At the r2SCAN+rVV10 level, TaNi₆Tl in P4/mmm shows an electronic density of states near the Fermi level (within about 0.2 eV) of 0.195 states/eV per atom. According to DFT-HSE06, Zr₂AgNiCu₂In₂ in P-4m2 has an electronic density of states near the Fermi level (within about 0.2 eV) of 0.200 states/eV per atom.